DFT results

Calculations on CsCl-type CaTl (Pm-3m, cubic) with r²SCAN yield a cell volume of 57.28 Å³ and a number of formula units Z of 1. With LDA, we obtain for cubic MgCr2S4 (Fd-3m, cubic) a cell volume V of 998.1 Å³ and a number of atoms in the cell of 56. With GGA-PBEsol, we obtain for tetragonal TiGeSb (P4/nmm, tetragonal) a volume of the conventional unit cell (6 atoms) of 109.8 Å³. Calculations on orthorhombic Mo3VSe8 (Pmm2, orthorhombic) with GFN1-xTB (tight binding) (remark: doubtful: it relaxed to a cell whose proportions differ from the given one's by over 8%) yield a volume of the unit cell of 228.3 Å³ and a number of formula units Z of 1. With r²SCAN, we obtain for Y3Sb5O12 (I213) a conventional cell volume (Z = 4) of 1249 Å³ and a volume per atom of 15.61 Å³. Calculations on rhombohedral Be3ZnSSe3 (R3m, rhombohedral) with GGA-PBE yield a unit-cell volume (hexagonal axes) of 433.0 Å³, a number of atoms in the cell of 24 and a volume per atom of 18.04 Å³. Calculations on cubic perovskite CsCaBr3 with GGA-PBEsol yield a cell volume of 179.2 Å³ and a number of formula units Z of 1. Calculations on tetragonal CuGa2O4 (I41/amd, tetragonal) with r2SCAN+rVV10 yield a unit cell volume of 283.1 Å³, a number of formula units Z of 4 and a volume per atom of 10.11 Å³. With r²SCAN, we obtain for monoclinic NaBiHf2O6 (Pc, monoclinic) a unit-cell volume of 267.8 Å³ and a number of atoms in the cell of 20. With r²SCAN, we obtain for monoclinic Bi2MgO5 (P21/c, monoclinic) a unit cell volume of 468.5 Å³, a number of formula units Z of 4 and a volume per atom of 14.64 Å³. With SevenNet-0 (machine-learned potential), we obtain for tetragonal AgZn2GaS4 (I-42m, tetragonal) a unit cell volume (Z = 2) of 338.8 Å³. With r2SCAN+U, we obtain for Na2Fe3SbO8 (P4332) a volume of the conventional unit cell of 673.7 Å³, a number of formula units Z of 4 and a volume per atom of 12.03 Å³. With LAK, we obtain for orthorhombic ordered Hf0.5Zr0.25Ti0.25O2 (Pmmm, orthorhombic) a conventional cell volume of 147.4 Å³, a number of atoms in the cell of 12 and a volume per atom of 12.28 Å³. Calculations on tetragonal Al8AsP3Sb4 (I-4m2, tetragonal) with GGA-PBEsol yield a unit-cell volume of 797.2 Å³, a number of formula units Z of 2 and a volume per atom of 24.91 Å³. Calculations on SrCo2As2O8 (P-1) with PBE+U yield a unit-cell volume (26 atoms) of 350.5 Å³. With HISS+SOC, we obtain for blue gold (AuIn2) a unit-cell volume (12 atoms) of 276.9 Å³ and a volume per atom of 23.07 Å³. Calculations on rhombohedral BiSbTe3 (R3m, rhombohedral) with PET-OMAD-S+D3(BJ) (machine-learned potential) yield a unit cell volume (hexagonal axes) of 458.2 Å³ and a number of formula units Z of 3. With r2SCAN+rVV10, we obtain for Zn3O2(CO3) (Pbam) a volume of the conventional unit cell of 356.4 Å³ and a number of atoms in the cell of 36. With SevenNet-l3i5 (machine-learned potential), we obtain for USi (Pnma) a unit cell volume of 155.5 Å³ and a number of atoms in the cell of 8. Calculations on orthorhombic Nb2Ni5Pd5 (Pmmm, orthorhombic) with PET-OMat-S (machine-learned potential) yield a unit cell volume (12 atoms) of 165.9 Å³. With r²SCAN, we obtain for rhombohedral PbBO3 (R-3, rhombohedral) a unit cell volume (hexagonal axes, 30 atoms) of 385.2 Å³. With GFN1-xTB (tight binding), we obtain for SiGe (Pmma) a cell volume (4 atoms) of 92.42 Å³ and a volume per atom of 23.10 Å³. With r2SCAN+rVV10, we obtain for monoclinic Ba6TeSe2S3 (C2/m, monoclinic) a unit cell volume of 850.3 Å³ and a number of atoms in the cell of 24. Calculations on Hf4Nb8TlSi12Sb8Te4 (Cm) with r2SCAN+rVV10 yield a unit cell volume of 1516 Å³ and a number of formula units Z of 2.